[r2SCAN] CaF2 (Fm-3m), Ni migration by the interstitial mechanism, fluorite-type, charge 0: barrier to long-range migration in three dimensions = 0.64 eV
[RPA+ on r2SCAN's orbitals] diamond-cubic Si, interstitial Ti (Ti_i) diffusion, singly positive, unpaired electrons: 3: E_mig for diffusion in three dimensions = 1.99 eV
[RPA+ on r2SCAN's orbitals] Al2O3, Pd migration by the interstitial mechanism, corundum, charge +2, unpaired electrons: 2 (remark: If the spin changes on the way, to 0 unpaired electrons, the barrier in r2SCAN could be as low as 2.42 eV; If the spin changes on the way, to 0 unpaired electrons, the barrier in HSE06 could be as low as 2.41 eV; this method missed its lab check): E_mig for diffusion in three dimensions = 3.16 eV
[HSE06] polar orthorhombic HfO2, interstitial Si (Si_i) diffusion, net charge +4 (remark: this method missed its lab check): migration barrier along [0 0 1] = 1.96 eV